First-principles data

tetragonal LaMgPH2 (No. 99) was studied in HSE06, where its calculated bandgap equals 1.69 eV. SrAu2P (I-4m2) was studied in PBEsol, where its DOS near E_F (about ±0.4 eV) equals 0.411 states/eV per atom. Within r²SCAN+rVV10, a cadmium(0001)/β-silicon nitride-type silicon nitride (0001) stack (remark: this method failed its lab check) is found to have a work of separation of 0.76 J/m² and an adhesion work (no more than twice the surface energy of the metal) of 0.76 J/m². monoclinic Ca2Ag2Ga (No. 12) was studied in r2SCAN, where its L* equals 85, its redness (a*) equals -1, its CIE b* equals 3 and its chroma (C*_ab) equals 3. monoclinic TcICl3 (No. 9) was studied in r²SCAN+rVV10, where its 4d orbital population per Tc atom (occupied states) equals 5.3, its barycentre of the filled part of the Tc 4d band referenced to the valence band edge E_v equals -3.07 eV, its 5p orbital population per I atom (occupied states) equals 5.1, its barycentre of the filled part of the I 5p band referenced to the valence band edge E_v equals -1.41 eV, its 3p orbital population per Cl atom (occupied states) equals 5.3 and its barycentre of the filled part of the Cl 3p band referenced to the valence band edge E_v equals -3.26 eV. tetragonal Mg2CrAu (No. 123) was studied in r2SCAN, where its maximum local magnetic moment equals 3.50 μB, its saturation magnetisation μ_0M_s equals 0.24 T and its unsigned degree of spin polarisation at E_F equals 5 %. Within HSE06, Pb7SSe5Te (R3m) (-1.5% uniaxial strain along [0001]) is found to have a calculated bandgap of 0.72 eV. Within HSE06+SOC, holes in the valence band of monoclinic Zr2TiSnO8 (No. 3) is found to have a S (300 K, doping 1e+18 cm⁻³) of 696 μV K⁻¹, a S (300 K, doping 1e+19 cm⁻³) of 498 μV K⁻¹, a S (300 K, doping 1e+20 cm⁻³) of 309 μV K⁻¹ and a S (300 K, doping 1e+21 cm⁻³) of 149 μV K⁻¹.